Calculated properties

Ca$_{2}$LaPd (Cmcm) by DFT-r2SCAN -> elastic constant (C11) 54.8 GPa, elastic constant (C12) 21.4 GPa, elastic constant (C13) 19.8 GPa, elastic constant (C22) 40.3 GPa, elastic constant (C23) 14.9 GPa, elastic constant (C33) 39.9 GPa
CdSeO$_{3}$·H$_{2}$O (Pnma) by r²SCAN+rVV10 -> elastic constant (C44) 13.8 GPa, elastic constant (C55) 16.4 GPa, elastic constant (C66) 7.9 GPa
Al$_{4}$Pd$_{3}$Y$_{2}$Zn (P$\bar{4}$m2) by DFT-r2SCAN -> elastic constant (C11) 115 GPa, elastic constant (C12) 107 GPa, elastic constant (C13) 98.1 GPa, elastic constant (C33) 142 GPa, elastic constant (C44) 40.4 GPa, elastic constant (C66) 34.2 GPa
Cl$_{7}$Dy$_{2}$Rb (Pnma) by r²SCAN+rVV10 -> elastic constant (C44) 11.1 GPa, elastic constant (C55) 9.3 GPa, elastic constant (C66) 1.8 GPa